Computed values

| crystal | symmetry | system | theory | κL,a [W/m·K] | κL along b [W/m·K] | lattice thermal conductivity along the c axis [W/m·K] |
|---|---|---|---|---|---|---|
| Y2CBr2 | R-3m | T = 300 K | r²SCAN+rVV10 | 9.7 | 9.7 | 1.3 |